Simulation summary

Bi2Se3 (space group #12)
functional: BEEF-vdW
volume of the unit cell: 321.8 Å³
number of formula units Z: 2

HfAgNiCu (space group #47)
functional: LDA
volume of the unit cell (4 atoms): 56.89 Å³

SiGeO4 (space group #4)
functional: SevenNet-0 (machine-learned potential)
volume of the unit cell: 194.4 Å³
number of formula units Z: 2

Y2TiN2Se2 (space group I41/acd)
functional: r²SCAN
volume of the unit cell: 972.7 Å³
number of atoms in the cell: 56

tetragonal LaC2
functional: PBEsol
volume of the unit cell (Z = 2): 98.88 Å³
volume per atom: 16.48 Å³

RuRh (space group #221)
functional: MACE-MPA-0 (machine-learned potential)
volume of the unit cell: 29.30 Å³
number of formula units Z: 1

KVTeO6 (space group P21/m)
functional: r²SCAN+U
volume of the unit cell: 281.9 Å³
number of atoms in the cell: 18

SrMn2PtTe6 (space group #12)
functional: r²SCAN
volume of the unit cell (Z = 2): 602.4 Å³

HfNb5AlN7 (space group #107)
functional: MACE-MPA-0 (machine-learned potential)
volume of the unit cell (Z = 2): 305.0 Å³

C8H6S2 (space group P21/c)
functional: HSE06+D3(BJ)
volume of the unit cell (Z = 2): 368.0 Å³

PaTe2 (space group #164)
functional: r²SCAN+rVV10
volume of the unit cell: 112.4 Å³
number of formula units Z: 1

Nb5Co (space group #65)
functional: PET-OMat-S (machine-learned potential)
volume of the unit cell: 204.5 Å³
number of formula units Z: 2
volume per atom: 17.04 Å³

Sc4RhCo2Hg (space group #166)
functional: PBEsol
volume of the unit cell (hexagonal axes): 399.3 Å³
number of formula units Z: 3

Ru4Rh2NiAl7 (space group #12)
functional: r²SCAN
volume of the unit cell: 363.9 Å³
number of formula units Z: 2
volume per atom: 13.00 Å³

Hf2CO (space group R-3m)
functional: PBE
volume of the unit cell (hexagonal axes): 146.5 Å³
number of atoms in the cell: 12

CaYPt4Zn2 (space group #187)
functional: BLYP
volume of the unit cell: 160.3 Å³
number of atoms in the cell: 8